[r2SCAN] Hg2CuTi-type Fe2CrGa: imaginary part of the interband dielectric function at 0.5 eV = 35, imaginary part of the interband dielectric function at 0.75 eV = 20, imaginary part of the interband dielectric function at 1 eV = 11, imaginary part of the interband dielectric function at 1.25 eV = 30, imaginary part of the interband dielectric function at 1.5 eV = 32, imaginary part of the interband dielectric function at 2 eV = 20
[r2SCAN] hexagonal TiNbGe (P-62m, hexagonal): dip position in the reflection spectrum = 440 nm, reflectance at the local minimum of the reflection spectrum = 41 %